Simulation summary

PBEsol predicts that ZrWO5 (space group I4mm) has a unit cell volume of 273.4 Å³, a number of formula units Z of 2 and a volume per atom of 19.53 Å³.

PET-MAD-S 1.6 (machine-learned potential) predicts that Sn$_{3}$GeS$_{8}$ (space group P1) has a unit cell volume of 338.5 Å³ and a number of formula units Z of 1.

r2SCAN+rVV10 predicts that BiCsS$_{2}$ (space group R$\bar{3}$m) has a unit cell volume (hexagonal axes, 12 atoms) of 361.3 Å³.

r2SCAN+rVV10 gives GaAgTi$_{2}$ (space group Fm$\bar{3}$m) a unit cell volume of 260.3 Å³ and a number of atoms in the cell of 16.

HSE06 gives Sn7Ge6Pb2Si (space group Pm) a unit cell volume (16 atoms) of 479.1 Å³.

SevenNet-l3i5 (machine-learned potential) gives SnMg$_{4}$SiO$_{8}$ (space group F$\bar{4}$3m) a unit cell volume of 601.4 Å³, a number of formula units Z of 4 and a volume per atom of 10.74 Å³.

r2SCAN gives IrKF$_{6}$ (space group P4$_{2}$/m) a unit cell volume of 257.6 Å³ and a number of atoms in the cell of 16.

r2SCAN gives L12 HfAl3 (space group Pm-3m) a unit cell volume (Z = 1) of 66.88 Å³.